{"compound": "VRu2B (vanadium ruthenium boride)", "space_group": "Cmcm", "method": "r2SCAN meta-GGA", "unit cell volume (16 atoms) [Å³]": 183.0}
{"compound": "Na2TaWO6 (sodium tantalum tungsten oxide)", "space_group": "R-3", "method": "r2SCAN meta-GGA", "unit cell volume (hexagonal axes, 30 atoms) [Å³]": 350.7}
{"compound": "NiAs-type chromium antimonide", "method": "r2SCAN meta-GGA", "unit cell volume (Z = 2) [Å³]": 83.52, "volume per atom [Å³]": 20.88}
{"compound": "HfZrMoS6 (hafnium zirconium molybdenum sulfide)", "space_group": "P-31c", "method": "rev-vdW-DF2", "remark": "doubtful: the cells may be in different spin or electronic states, so their differences needn't come from the stated change", "unit cell volume (18 atoms) [Å³]": 367.3, "volume per atom [Å³]": 20.41}
{"compound": "In8NAs4Sb3", "space_group": "P3m1", "method": "PET-OMAD-S (machine-learned potential)", "unit cell volume (Z = 1) [Å³]": 460.8, "volume per atom [Å³]": 28.80}
{"compound": "PdAgZn14", "space_group": "P4/mmm", "method": "r2SCAN meta-GGA", "unit cell volume (16 atoms) [Å³]": 226.9}
{"compound": "rubidium hexafluoroarsenate", "space_group": "R-3", "method": "r2SCAN meta-GGA", "remark": "doubtful: two programs disagree under PBEsol", "unit cell volume (hexagonal axes, Z = 3) [Å³]": 360.9}
{"compound": "Pd8Al2Sn", "space_group": "C2/m", "method": "r2SCAN meta-GGA", "unit cell volume (Z = 2) [Å³]": 333.5}
{"compound": "TaW2Si6", "space_group": "C222", "method": "PET-OMat-S (machine-learned potential)", "unit cell volume [Å³]": 251.4, "number of atoms in the cell": 18}
{"compound": "LaPt3As", "space_group": "P4/nmm", "method": "r2SCAN meta-GGA", "unit cell volume [Å³]": 193.4, "number of atoms in the cell": 10}
{"compound": "ordered Zn0.5Cd0.5Te", "space_group": "P-4m2", "method": "Stillinger-Weber (force field)", "unit cell volume (4 atoms) [Å³]": 124.2}
{"compound": "NiNb2Se6", "space_group": "P-3m1", "method": "r2SCAN+rVV10", "unit cell volume [Å³]": 188.7, "number of formula units Z": 1}
{"compound": "CdZnAl2Ga2O8", "space_group": "Imm2", "method": "PBEsol+U", "unit cell volume [Å³]": 292.0, "number of atoms in the cell": 28}
{"compound": "Sb3AsI12Br8Cl24", "space_group": "P-1", "method": "rev-vdW-DF2", "unit cell volume (Z = 1) [Å³]": 1563, "volume per atom [Å³]": 32.57}
{"compound": "CaLiAs (calcium lithium arsenide)", "space_group": "I4/mmm", "method": "HSE06 hybrid DFT", "unit cell volume [Å³]": 262.9, "number of atoms in the cell": 12, "volume per atom [Å³]": 21.91}
{"compound": "K2CuCdF6", "space_group": "Cmmm", "method": "r2SCAN+U", "unit cell volume [Å³]": 298.2, "number of formula units Z": 2}
{"compound": "double perovskite Ba2ScTaO6", "space_group": "Fm-3m", "method": "r2SCAN meta-GGA", "unit cell volume (Z = 4) [Å³]": 558.8, "volume per atom [Å³]": 13.97}
{"compound": "KAlHF3", "space_group": "Pmmm", "method": "r2SCAN+rVV10", "unit cell volume (Z = 1) [Å³]": 75.36}
{"compound": "NbSBr", "space_group": "I-4m2", "method": "r2SCAN meta-GGA", "unit cell volume (Z = 8) [Å³]": 551.3}
{"compound": "In2TeSe", "space_group": "Cm", "method": "PET-MAD-S 1.6+D3(BJ) (machine-learned potential)", "unit cell volume (24 atoms) [Å³]": 778.6}
{"compound": "Li2MgSnSe4 (lithium magnesium tin selenide)", "space_group": "I-4m2", "method": "r2SCAN+rVV10", "unit cell volume (Z = 2) [Å³]": 333.9}
{"compound": "Ta2Mo3", "space_group": "Fmmm", "method": "DFT-LDA", "unit cell volume [Å³]": 318.0, "number of atoms in the cell": 20}
{"compound": "strontium thioaluminate", "space_group": "Cccm", "method": "r2SCAN meta-GGA", "unit cell volume [Å³]": 662.7, "number of atoms in the cell": 28, "volume per atom [Å³]": 23.67}
{"compound": "SnPbGe2 (tin lead germanide)", "space_group": "P-4m2", "method": "MACE-MPA-0 (machine-learned potential)", "unit cell volume (4 atoms) [Å³]": 121.3}
{"compound": "rhodium", "method": "r2SCAN meta-GGA", "unit cell volume [Å³]": 55.07, "number of atoms in the cell": 4, "volume per atom [Å³]": 13.77}
{"compound": "Cu-Al compound CuAl", "space_group": "P-6m2", "method": "EAM (force field)", "remark": "doubtful: it relaxed to a cell whose proportions differ from the given one's by over 8%", "unit cell volume [Å³]": 28.66, "number of formula units Z": 1, "volume per atom [Å³]": 14.33}
{"compound": "CaPbZr2O6 (calcium lead zirconium oxide)", "space_group": "Pmm2", "method": "DFT (PBEsol)", "unit cell volume (10 atoms) [Å³]": 142.0}
{"compound": "CoNi3Si8", "space_group": "P4/mmm", "method": "SevenNet-l3i5 (machine-learned potential)", "unit cell volume [Å³]": 158.0, "number of atoms in the cell": 12}
{"compound": "V2GeO", "space_group": "R3m", "method": "r2SCAN meta-GGA", "unit cell volume (hexagonal axes) [Å³]": 136.0, "number of atoms in the cell": 12, "volume per atom [Å³]": 11.33}
{"compound": "InNbO2Te2", "space_group": "P2_1", "method": "DFT (PBEsol)", "unit cell volume (12 atoms) [Å³]": 246.7}
{"compound": "MgHf2C (magnesium hafnium carbide)", "space_group": "P6_3/mmc", "method": "r2SCAN meta-GGA", "unit cell volume [Å³]": 145.8, "number of atoms in the cell": 8, "volume per atom [Å³]": 18.23}
{"compound": "K3Er2TmO6 (potassium erbium thulium oxide)", "space_group": "C2/m", "method": "r2SCAN meta-GGA", "unit cell volume [Å³]": 371.5, "number of formula units Z": 2}